We ran WC on In4PAsSb2 (P-4m2) and found that its cell volume V is 242.8 Å³ and its number of atoms in the cell is 8. We ran PET-OMat-S (machine-learned potential) on Hg2Zn3TeS2Se2 (Pm) and found that its cell volume V (20 atoms) is 520.0 Å³. We ran GGA-PBEsol on BaV₃O₆(AsO₃)(TeO₃) (P6₃) and found that its cell volume V (Z = 2) is 496.4 Å³ and its volume per atom is 13.79 Å³. We ran r²SCAN on Nb₃Al₄ (I4/mmm) and found that its cell volume V is 235.9 Å³ and its number of formula units Z is 2. We ran r2SCAN+rVV10 on AlB5N5Sb (P-6m2) and found that its cell volume V (12 atoms) is 165.7 Å³ and its volume per atom is 13.81 Å³. We ran r²SCAN on Mg₆Rh₅Au (Cmmm) and found that its cell volume V (Z = 2) is 361.4 Å³. When MgLaZn₂Cd (I4̄m2) is calculated with TM, the cell volume V is 217.2 Å³, the number of atoms in the cell is 10 and the volume per atom is 21.72 Å³. We ran r²SCAN on ZrTa₂C (Cmmm) and found that its cell volume V is 130.5 Å³ and its number of formula units Z is 2. We ran DFT-LDA on Hf2ZrAlC4 (Pmmm) and found that its cell volume V is 93.15 Å³ and its number of formula units Z is 1. We ran r2SCANh on MgVO₂ (I4₁/amd) and found that its cell volume V is 153.6 Å³ and its number of atoms in the cell is 16. We ran r²SCAN on Pd₇SnBi₂As₂ (I4/mmm) and found that its cell volume V (24 atoms) is 477.6 Å³ and its volume per atom is 19.90 Å³. We ran HSE on In₅GaP₆ (C2) and found that its cell volume V (24 atoms) is 593.6 Å³. When HgICl (Pmm2) is calculated with r2SCAN+D4, the cell volume V (3 atoms) is 104.5 Å³. When CaAu₅ (P6/mmm) is calculated with PBEsol+SOC, the cell volume V (Z = 1) is 119.6 Å³. When Zn3SnTe4 (I-42m) is calculated with HSE, the cell volume V is 525.7 Å³ and the number of atoms in the cell is 16. When MoWS4 (Cm) is calculated with PBE+D3(BJ), the cell volume V (12 atoms) is 207.3 Å³. When LaSnPb₂ (P4/mmm) is calculated with PET-OMat-S (machine-learned potential), the cell volume V is 119.7 Å³ and the number of formula units Z is 1. We ran PBE0 on WCl₄ (C2/m) and found that its cell volume V (Z = 4) is 574.2 Å³. When W2MoC3 (P-6m2) is calculated with r²SCAN, the cell volume V is 62.61 Å³ and the number of formula units Z is 1. When CaAuSi3 (I4mm) is calculated with r2SCAN+SOC, the cell volume V (Z = 2) is 184.0 Å³. When Cd₃STe₂ (P3m1) is calculated with GGA-PBEsol, the cell volume V (6 atoms) is 185.0 Å³. When LaBi₃ (Pm3̄m) is calculated with GGA-PBEsol, the cell volume V (4 atoms) is 120.5 Å³. When β-MoSi2 (P6222) is calculated with r²SCAN, the cell volume V is 119.7 Å³ and the number of formula units Z is 3. We ran GGA-PBE on Cs₃TeI (Pnma) and found that its cell volume V is 1444 Å³ and its number of formula units Z is 4.